In experiments on unstrained YNaSe2 (NaFeO2 type, R-3m), a = 4.118, c = 20.82 Å. YNaSe2 [R-3m, #166] (-2.4% (0001) biaxial strain) was studied in PBEsol, where its length of lattice vector a equals 3.988 Å, its c-axis lattice parameter equals 21.08 Å, its mass density equals 4.630 g/cm³, its mean NN distance equals 2.860 Å, its shortest Se–X distance (X in the first shell) equals 2.822 Å and its distance from selenium to the furthest atom in its first coordination sphere equals 2.973 Å.
Within r2SCAN, PdLiH [Pmm2, #25] is found to have a net magnetic moment μ of 0.00 Bohr magnetons per atom.
Within PBEsol, rock-salt SrTe (+1.2% (110) biaxial strain) is found to have a hole effective mass m_h* harmonically averaged over directions of 0.331 m₀, a polycrystalline shear modulus in the Voigt-Reuss-Hill approximation of 21.20 GPa, a polycrystalline Young's modulus (Hill) of 52.49 GPa, a strain energy of 2.149 meV/atom and a mean biaxial stress (tension positive) of 0.804 GPa.
Ti2SrBaO6 [Pm, #6] (uniaxial [100] strain of +1.5%) was studied in PBE, where its strain energy equals 0.310 meV/atom and its σ (uniaxial, tension positive) equals 0.583 GPa.